Simulation summary

Within r2SCAN+D4, orthorhombic hypochlorous acid (P212121, No. 19) is found to have a net magnetic moment per formula unit of 0.00 μB.

Within r2SCAN+rVV10, CrBr3 (R-3) is found to have a total magnetic moment per formula unit of 3.0 μB.